1. MgVSi2O6 (C2/c): r²SCAN+U quadrupole coupling size (V) 0.924 MHz, highest NQR line (V) 0.198 MHz, field gradient Vzz (Si) -3.84 ×10²¹ V/m², field gradient's asymmetry (Si) 0.44
2. silicon dioxide (SiO2) (P212121): r2SCAN electron density of states mass 0.56 m_e, effective density of conduction states at 300 K 1e+19 per cm³, distance to the next conduction band 0.00 eV, hole mass 5.5 m_e, hole density of states mass 7.9 m_e, effective density of valence states at 300 K 5.6e+20 per cm³
3. MgZnS2 (Cm): r2SCAN (remark: signs depend on the cell's orientation) electrons' part of the Pockels coefficient (r21) -0.43 pm/V, electrons' part of the Pockels coefficient (r13) 0.49 pm/V, electrons' part of the Pockels coefficient (r62) -0.43 pm/V, electrons' part of the Pockels coefficient (r51) 0.50 pm/V, electrons' part of the Pockels coefficient (r11) 0.44 pm/V, electrons' part of the Pockels coefficient (r33) -0.18 pm/V
4. IrSi3As2 (P1): r2SCAN energy above hull 75 meV/atom, cohesive energy 4.78 eV/atom, density 6.52 g/cm³, formation energy with spin-orbit coupling -0.294 eV/atom
5. HfOs2 (P63/mmc): r2SCAN resistivity times mean free path along worst axis 20.7 ×10⁻¹⁶ Ω m²
6. HfNi7P2 (I4/mmm): r2SCAN volume 12 Å³ per atom
7. C21H14F2O2 (P-1): r²SCAN with spin–orbit coupling r2SCAN gap with the coupling 2.39 eV
8. Ca6Cu2Sn7 (C2/m): r2SCAN elastic constant (C44) 35.0 GPa, elastic constant (C55) 34.8 GPa, elastic constant (C66) 27.4 GPa, elastic constant (C15) 2.9 GPa, elastic constant (C25) -2.9 GPa, elastic constant (C35) 1.2 GPa